Simulation summary

We ran r2SCAN on huntite-type terbium aluminium borate (temperature: 300 K) and found that its a-axis lattice thermal conductivity of a single 100 nm grain is 7.8 W m-1 K-1, its b-axis κph within one 100 nm crystallite is 7.8 W m-1 K-1 and its lattice thermal conductivity κL of an individual 100 nm crystallite along the c axis is 7.4 W m-1 K-1.